Computed values

Formula & Symmetry & Case & Functional & Result \\
\hline
monoclinic C7H9ClO3 & P21, No. 4 & - & HSE06 & theoretical lowest direct bandgap 4.42 eV; theoretical Eg^SOC 4.40 eV \\
orthorhombic KAg11V4O16 & Pbca, No. 61 & on the r2SCAN structure & B3LYP & theoretical lowest direct bandgap 2.48 eV \\